compound  symmetry  functional  result
ScFe$_3$Ge$_2$ (scandium iron germanide)  P6$_3$/mmc  r2SCAN  free-carrier plasma energy without interband screening 4.08 eV; minimum Drude plasma frequency over polarization directions 3.76 eV; first (lowest) plasmon energy 17.36 eV; LSPR quality factor −ε′/ε″ (λ = 633 nm) 0.20; solar absorptance of an opaque sample 42 %; visible light transmittance of a 10 nm film 27 %
MnPt2Zn  I4/mmm  r2SCAN  free-carrier plasma energy without interband screening 3.90 eV; minimum Drude plasma frequency over polarization directions 3.46 eV; solar absorptance of an opaque sample 39 %; visible light transmittance of a 10 nm film 15 %; width of the hyperbolic frequency range 0.00 eV; interband ε$_2$ averaged over 800–2500 nm 37
Y$_2$Cu$_4$AlSi$_3$ (yttrium copper aluminum silicide)  P-4m2  r2SCAN  free-carrier plasma energy without interband screening 4.75 eV; minimum Drude plasma frequency over polarization directions 4.29 eV; first (lowest) plasmon energy 15.87 eV; solar absorptance of an opaque sample 45 %; visible light transmittance of a 10 nm film 28 %; width of the hyperbolic frequency range 0.00 eV
CaIrN  P42/mmc  r2SCAN  free-carrier plasma energy without interband screening 5.86 eV; minimum Drude plasma frequency over polarization directions 2.21 eV; first (lowest) plasmon energy 13.42 eV; LSPR quality factor −ε′/ε″ (λ = 633 nm) 0.66; solar absorptance of an opaque sample 38 %